DFT results

Q: What does r2SCAN+rVV10 give for MgCdSi2P4 [I-4]?
A: The lattice thermal conductivity along a at 300 K by the Boltzmann equation in r2SCAN is 13.99 W/(m K), the lattice thermal conductivity along b at 300 K by the Boltzmann equation in r2SCAN is 13.99 W/(m K), the lattice thermal conductivity along c at 300 K by the Boltzmann equation in r2SCAN is 12.42 W/(m K), the free path beyond which half of the heat is carried at 300 K by the Boltzmann equation in r2SCAN is 278.4 nm, the mean lattice thermal conductivity with one isotope of each element at 300 K by the Boltzmann equation in r2SCAN is 13.84 W/(m K) and the share of the heat-carrying phonons' scattering that is by four-phonon collisions at 300 K by the Boltzmann equation in r2SCAN is 8.1 %.